[GGA-PBE] zirconium tungsten sulfide ZrWS4 in Pc: volume of the conventional unit cell (Z = 2) = 233.1 Å³
[r²SCAN] intermetallic Mo3Ag4Cu in P2/m: unit cell volume = 127.7 Å³, number of formula units Z = 1
[BEEF-vdW] cesium gold telluride CsAuTe in Cmcm: cell volume V = 560.3 Å³, number of atoms in the cell = 12
[HSE] intermetallic Pt2Cu7 in Immm: unit-cell volume (Z = 2) = 231.2 Å³
[GGA-PBEsol] SnZrGe2O8 in Pmm2: unit-cell volume (Z = 1) = 128.8 Å³
[GGA-PBEsol] ordered Ga0.5Al0.5N in R3m: unit cell volume (hexagonal axes) = 131.1 Å³, number of atoms in the cell = 12
[r²SCAN] double perovskite Ca2FeReO6: volume of the conventional unit cell = 229.2 Å³, number of atoms in the cell = 20
[PET-OMAD-S (machine-learned potential)] YGa5N6 in P2/m: unit cell volume = 123.3 Å³, number of formula units Z = 1
[r2SCAN+rVV10] TlZnMoO4(OH) in P31: conventional cell volume = 420.4 Å³, number of atoms in the cell = 27
[HSE] intermetallic ScRhAu2 in P4/mmm: unit cell volume = 66.05 Å³, number of atoms in the cell = 4
[SOGGA11] intermetallic CaAuHg3 in I4mm: unit cell volume = 256.3 Å³, number of atoms in the cell = 10
[GGA-PBEsol] Cu: cell volume V (4 atoms) = 45.51 Å³
[r²SCAN] famatinite In0.25Ga0.75As: unit-cell volume (16 atoms) = 385.3 Å³
[GGA-PBE] titanium niobium vanadium silicide TiNbVSi6 in P2: unit cell volume (9 atoms) = 125.2 Å³
[HSE] magnesium mercury cadmium oxide Mg14HgCdO16 in P4/mmm: unit cell volume = 319.4 Å³, number of formula units Z = 1
[r²SCAN] Cu3Ge in Pm-3m: unit cell volume = 49.56 Å³, number of atoms in the cell = 4, volume per atom = 12.39 Å³
[r²SCAN] rubidium tantalum nitride RbTaN2 in I-42d: volume of the unit cell = 314.2 Å³, number of atoms in the cell = 16, volume per atom = 19.64 Å³
[r²SCAN] terbium iridium silicide TbIrSi in Pnma: unit cell volume (12 atoms) = 215.5 Å³
[PET-OMAD-S (machine-learned potential)] scandium indium gallium nitride ScInGaN3 in P3m1: unit cell volume = 66.23 Å³, number of atoms in the cell = 6
[r2SCAN+rVV10] mercury indium telluride HgIn6Te4 in P-1: volume of the unit cell = 334.7 Å³, number of formula units Z = 1
[r2SCAN+D4] NaZn2AlO4 in I-42m: unit cell volume = 186.6 Å³, number of formula units Z = 2
[r²SCAN] tantalum copper aluminum carbide Ta3CuAl2C in Fd-3m: cell volume V (Z = 16) = 1581 Å³
[r²SCAN] intermetallic Co3Al in P4/mmm: cell volume V (4 atoms) = 45.40 Å³, volume per atom = 11.35 Å³
[PBE+U] CoGe(BO3)2 in R-3: conventional cell volume (hexagonal axes) = 272.7 Å³, number of atoms in the cell = 30, volume per atom = 9.090 Å³
[SG4] Ga3AlN3P in P3m1: unit cell volume (Z = 1) = 104.9 Å³
[GGA-PBEsol] cadmium zinc mercury telluride Cd4ZnHgTe6 in P1: cell volume V = 397.6 Å³, number of atoms in the cell = 12
[r²SCAN] Sr2CaRuO6 in I4/m: volume of the conventional unit cell = 270.9 Å³, number of formula units Z = 2, volume per atom = 13.54 Å³
[GFN1-xTB (tight binding)] Al4PAs3 in P-4m2: unit cell volume (8 atoms) = 172.4 Å³
[GGA-PBEsol] ordered YTa0.5Nb0.5O4 in P2: unit-cell volume (12 atoms) = 144.7 Å³
[GGA-PBEsol] Au2AgSn2 in P-3m1: unit cell volume = 109.3 Å³, number of atoms in the cell = 5
[r2SCAN+U] rubidium uranium oxide Rb3UO4 in Cmmm: conventional cell volume = 320.5 Å³, number of formula units Z = 2, volume per atom = 20.03 Å³
[r²SCAN] magnesium cadmium zinc oxide MgCdZnO3 in P-3m1: cell volume V (Z = 2) = 127.8 Å³